Computed values

Pb6SSe2Te3 (C2)
functional: DFT (PBE)
volume of the unit cell: 777.8 Å³
number of atoms in the cell: 24
volume per atom: 32.41 Å³

Cd2K10O7 (P-1)
functional: DFT (r2SCAN)
volume of the unit cell: 411.2 Å³
number of atoms in the cell: 19